Task: estimate the DFT (r2SCAN) result for Sn2AgRhLa (P4/nmm, #129).
Answer: colour CIELAB (L*) 73, colour CIELAB (a*) -1, colour CIELAB (b*) 6 and colour CIELAB (C*) 6